DFT results

We ran DFT (r2SCAN) on K$_{4}$Mo$_{2}$O$_{6}$S$_{2}$·3H$_{2}$O (C2/c) and found that its formation energy is -1.63 eV/atom. We ran DFT (r2SCAN) on Nb1 W3 (Immm) and found that its formation energy is -0.06 eV/atom. We ran DFT (r2SCAN) on Sr12MgAg6 (Im-3) and found that its formation energy is -0.17 eV/atom. When Hf1 S3 Se1 V1 (P3m1) is calculated with MS2 (remark: doubtful: it includes the strain energy of another functional's geometry), the formation energy is -1.21 eV/atom.